{"compound": "MgCuF5", "space_group": "Immm, #71", "method": "r2SCAN", "total magnetic moment per atom [Bohr magnetons per atom]": 0.0}
{"compound": "NaFeN", "space_group": "P21/c", "method": "r2SCAN", "total magnetic moment per atom [Bohr magnetons per atom]": 0.0}
{"compound": "NiTcO3", "space_group": "R-3", "method": "HSE06", "total magnetic moment per atom [Bohr magnetons per atom]": 0.0}
{"compound": "PdPtFe2Ge2", "space_group": "P4mm, #99", "method": "rSCAN", "total magnetic moment per atom [Bohr magnetons per atom]": 0.7}
{"compound": "Fe4Ge", "space_group": "I4/m, #87", "system": "(110) surface, slab thickness = 8.7 Å", "method": "HSE06", "total magnetic moment per atom [Bohr magnetons per atom]": 2.3}
{"compound": "NiP2F12", "space_group": "P-1, #2", "method": "r2SCAN+U+rVV10", "total magnetic moment per atom [Bohr magnetons per atom]": 0.1}
{"compound": "CaGeVO5", "space_group": "C2/c, #15", "method": "r2SCAN+U", "total magnetic moment per atom [Bohr magnetons per atom]": 0.0}
{"compound": "LiKTe", "space_group": "P4/nmm, #129", "method": "r2SCAN", "total magnetic moment per atom [Bohr magnetons per atom]": 0.0}
{"compound": "Cu12Ni5Sr2", "space_group": "R-3m, #166", "method": "r2SCAN", "total magnetic moment per atom [Bohr magnetons per atom]": 0.1}
{"compound": "Pt2Pd", "space_group": "I4/mmm, #139", "method": "r2SCAN", "total magnetic moment per atom [Bohr magnetons per atom]": 0.3}
{"compound": "Zr3Si2C2", "space_group": "P-3m1", "method": "PBEsol", "total magnetic moment per atom [Bohr magnetons per atom]": 0.0}
{"compound": "SbBF8", "space_group": "Cmcm, #63", "method": "r2SCAN+rVV10", "total magnetic moment per atom [Bohr magnetons per atom]": 0.0}
{"compound": "ThCe2Na3S6", "space_group": "C2/m, #12", "method": "r2SCAN", "total magnetic moment per atom [Bohr magnetons per atom]": 0.0}
{"compound": "BeGeAs2", "space_group": "I-42d, #122", "method": "HSE06+D3", "total magnetic moment per atom [Bohr magnetons per atom]": 0.0}
{"compound": "Be3ZnTe4", "space_group": "Pmn2_1, #31", "method": "HSE06+D3", "total magnetic moment per atom [Bohr magnetons per atom]": 0.0}
{"compound": "AlGaSb2", "space_group": "R3m, #160", "method": "r2SCAN+rVV10", "total magnetic moment per atom [Bohr magnetons per atom]": 0.0}